Simulation summary

Crystal & Theory & Remark & Formation energy [eV/atom] \\
\hline
amorphous SiYOxNy (Si:Y = 69:31, O:N = 71:29) & r²SCAN & a learned potential made the glass & -2.599 \\
amorphous SiTaTiOxNy (Si:Ta:Ti = 50:44:6, O:N = 90:10) & r²SCAN & a learned potential made the glass & -2.721 \\
amorphous Ge₀.₁₆Sb₀.₀₇S₀.₇₇ & r2SCAN+D3 & a learned potential made the glass & -0.149 \\
amorphous AlSiOxNy (Al:Si = 50:50, O:N = 88:12) & r²SCAN & a learned potential made the glass & -2.736 \\
amorphous Si₀.₀₉As₀.₁₉Sb₀.₁₂Te₀.₁₈₆Se₀.₄₁₄ & r2SCAN+D3 & a learned potential made the glass & -0.116 \\
amorphous Si₀.₄₉Sr₀.₃La₀.₁₁Mg₀.₁O₁.₅₄₅ & r²SCAN & a learned potential made the glass & -3.176 \\
amorphous Si₀.₈₉Sc₀.₁₁O₁.₉₄₅ & r²SCAN & a learned potential made the glass & -2.978 \\
amorphous As34Ge23Se23.6S19.4 & r2SCAN+D3 & a learned potential made the glass & -0.073 \\
amorphous SiTaYOxNy (Si:Ta:Y = 52:27:21, O:N = 70:30) & r²SCAN & a learned potential made the glass & -2.468 \\
amorphous LaSiTiOxNy (La:Si:Ti = 51:41:8, O:N = 73:27) & r²SCAN & a learned potential made the glass & -2.835 \\
amorphous SiAlOxNy (Si:Al = 82:18, O:N = 78:22) & r²SCAN & a learned potential made the glass & -2.456 \\